Simulation summary

r2SCAN+U run on tetragonal MoF [I4/mmm] finished: unit cell volume = 88.04 Å³, number of formula units Z = 2, volume per atom = 22.01 Å³